HSE06 hybrid DFT gives a neutral Cu antisite on the Si site in scandium copper silicide (Sc₃Cu₄Si₂) in P6̄2m, #189 (27 atoms per supercell) a density of electronic states g(E) within roughly 0.4 eV on either side of the Fermi level of 0.450 states/eV per atom.

HISS gives the Ti-Co-Cu-Al compound Ti₄CoCu₈Al₃ in P4/mmm, #123 (remark: doubtful: the cells may be in different spin or electronic states, so their differences needn't come from the stated change) a density of electronic states g(E) within roughly 0.4 eV on either side of the Fermi level of 0.348 states/eV per atom, a spin polarisation near the Fermi level of 8.69 % and a largest local spin magnetic moment μ_spin of 2.158 μB.

HSE06 hybrid DFT predicts that the neutral Pd vacancy in Ca-Pd-Sn compound Ca₂Pd₆Sn in P3̄, #147 (27 atoms per supercell) has a density of electronic states g(E) within roughly 0.4 eV on either side of the Fermi level of 0.276 states/eV per atom.

vdW-DF-C09 gives Si₆C₅Sn in P3m1, #156 (P = 0.5 GPa) a density of electronic states g(E) within roughly 0.4 eV on either side of the Fermi level of 0.244 states/eV per atom.

MS0 gives a Na-on-Ca substitution in Ca-Pt-Au compound Ca₂PtAu in Fm3̄m, #225 (site fraction 1/16) a density of electronic states g(E) within roughly 0.4 eV on either side of the Fermi level of 0.415 states/eV per atom.

r2SCAN meta-GGA gives Ti₅W₃CN₃ in Imm2, #44 (P = 2 GPa) a density of electronic states g(E) within roughly 0.4 eV on either side of the Fermi level of 0.578 states/eV per atom.

r2SCAN meta-GGA predicts that HfTaNb4N6 in P-6m2 has a density of electronic states g(E) within roughly 0.4 eV on either side of the Fermi level of 0.230 states/eV per atom.

TM gives WSiC₂ in R3m, #160 a density of electronic states g(E) within roughly 0.4 eV on either side of the Fermi level of 0.364 states/eV per atom.

DFT (PBEsol) predicts that an Al-on-Ta substitution in hexagonal TaB₂ (5.56% Al substitution) has a density of electronic states g(E) within roughly 0.4 eV on either side of the Fermi level of 0.313 states/eV per atom.

SG4 gives the Sr-Pd-Au compound SrPdAu₄ in P6̄m2, #187 (remark: doubtful) a density of electronic states g(E) within roughly 0.4 eV on either side of the Fermi level of 0.257 states/eV per atom.

PBEsol+SOC predicts that the Ta-V-Ga compound TaVGa in Imma, #74 has a density of electronic states g(E) within roughly 0.4 eV on either side of the Fermi level of 0.767 states/eV per atom.

v2-sregTM gives vanadium chromium germanide (V₆CrGe) in Pm3̄, #200 a density of electronic states g(E) within roughly 0.4 eV on either side of the Fermi level of 0.940 states/eV per atom.